First-principles data

Co₄MoTa in F4̄3m, using the HfMoCo₄ cell parameters; LDA; density of electronic states g(E) within roughly 0.2 eV on either side of the Fermi level: 1.808 states/eV per atom; largest on-site spin moment: 0.000 μ_B